ScMg4Rh5 (P4/mmm) was studied in r²SCAN, where its formation energy equals -0.61 eV per atom. Within r²SCAN, Zr4NiAg (P4/mcc) is found to have a nearest neighbours (Ag–Ag) of 2.67 Å, a nearest neighbours (Ni–Ni) of 2.67 Å and a nearest neighbours (Zr–Ni) of 2.74 Å. Ru$_{3}$V (P6$_{3}$/mmc) was studied in r²SCAN, where its volume equals 13.4 Å³ per atom. Ba(BF4)(PF6) (P-62m) was studied in r²SCAN, where its gap slope with pressure equals 94.5 meV/GPa, its theoretical gap slope with log volume equals -3.67 eV, its theoretical least direct gap slope with log volume equals -3.67 eV and its hydrostatic bulk modulus equals 38.8 GPa. Within r²SCAN+rVV10, Ba(AsF6)2 (P1) is found to have an energy above hull of 0.0 meV/atom, a cohesive energy of 4.04 eV/atom and a density of 4.05 g/cm³. a CMo$_{2}$Ta(11-20) slab (P6$_{3}$/mmc) (film 7.5 angstroms in thickness) was studied in HSE, where its density of states within about 0.2 eV of the Fermi level equals 0.551 states/eV per atom. Within r²SCAN, FeHf$_{5}$Sn$_{3}$ (P6$_{3}$/mcm) is found to have a nearest neighbours (Hf–Fe) of 2.63 Å, a nearest neighbours (Hf–Hf) of 2.89 Å and a nearest neighbours (Hf–Sn) of 2.94 Å. Within HSE, BeCd$_{3}$Se$_{4}$ (I-42m) is found to have a theoretical least direct gap of 2.03 eV and a theoretical band gap with spin-orbit coupling of 1.89 eV.